First-principles data

With r2SCAN with HSE06 band edges, we obtain for a Na-on-Lu antisite defect in sodium lutetium sulfide NaLuS2 (space group R-3m, rhombohedral) (in the growth limit that most favours this defect) (remark: further charges may be stable) a defect formation enthalpy with the Fermi energy at midgap of -0.17 eV.
With r2SCAN+U+rVV10, we obtain for CdI2-type VI2 (space group P-3m1) a nearest-neighbour bond length d(V–I) of 2.86 angstrom.
Calculations on Cs2CdSbH (space group P2_1/m, monoclinic) with DFT-PBEsol yield a Voigt–Reuss–Hill shear modulus of 6.89 GPa, an E_Hill of 17.71 GPa, a Hill-averaged Poisson ratio of 0.285, a longitudinal acoustic velocity (polycrystalline average) of 2.250 km s⁻¹, a transverse elastic wave velocity in the polycrystal of 1.234 km s⁻¹ and an elastic-constant Debye temperature T_D of 123.2 K.
Calculations on MoRuB (space group Pnma) with DFT (r2SCAN) yield a C11 of 423 GPa, a C12 of 222 GPa, a C13 of 198 GPa, a C22 of 454 GPa, a C23 of 228 GPa and a C33 of 602 GPa.
Calculations on Cu2ZrTe2Se (space group C2/m) with DFT (r2SCAN) yield a κ_lat along the a axis at 300 K from the phonon Boltzmann equation in r2SCAN of 1.97 W/mK, a component of the lattice thermal conductivity tensor along b at 300 K (DFT-r2SCAN, BTE) of 3.64 W/mK, a lattice thermal conductivity along the c axis at 300 K (BTE, r2SCAN) of 1.56 W/mK, a phonon mean free path at 50% cumulative lattice thermal conductivity at 300 K (BTE, r2SCAN) of 53.9 nm, a κ_L (avg., isotopically pure, 300 K, r2SCAN-BTE) of 2.43 W/mK and a r2SCAN BTE 4ph share of heat-carrying phonon scattering at T = 300 K of 7.8 %.
Calculations on amorphous Si0.562N0.438:H (11 at.% H, ρ = 2.552 g/cm³) with r2SCAN+rVV10 (remark: a learned potential made the glass) yield an elastic modulus of 164.405 GPa, an average bond length d_avg of 1.894 angstrom, an E_form of -0.642 eV atom⁻¹ and a hydrostatic pressure P of -1.521 GPa.
Calculations on the gold zinc germanide Au4Zn4Ge (space group I4/mmm, tetragonal) (lattice fixed to that of Au4Ag4Ge) with hybrid DFT (HSE06) yield a theoretical band gap E_g of 0.00 eV.
Calculations on an intermetallic Fe4CoAl(103) slab (space group P4/mmm, tetragonal) with DFT (r2SCAN) yield a work function Φ of 4.71 eV.
Calculations on intermetallic WCo5 (space group Cmmm, orthorhombic) with DFT (r2SCAN) yield a longitudinal acoustic velocity (polycrystalline average) of 5.733 km s⁻¹, a transverse elastic wave velocity in the polycrystal of 3.106 km s⁻¹ and an elastic-constant Debye temperature T_D of 460.0 K.
With r2SCAN+U+rVV10, we obtain for NaSn2VCl8 (space group P2/m) an average Bader charge of Na of 0.88 e, an average Bader charge of Sn of 1.35 e, an average Bader charge of V of 1.78 e and an average Bader charge of Cl of -0.67 e.
Calculations on CeB2C (space group R-3m, rhombohedral) with DFT (r2SCAN) yield a n(C 2p) per atom summed over filled states of 3.1 and an occupied C 2p band centre relative to E_F of -4.73 eV.
Calculations on Zr2Ga3 (space group Fdd2) with DFT (r2SCAN) yield a square root of the per-axis mean-square displacement (MSD) of Zr at 298 K of 0.067 angstrom and a square root of the per-axis mean-square displacement (MSD) of Ga at 298 K of 0.079 angstrom.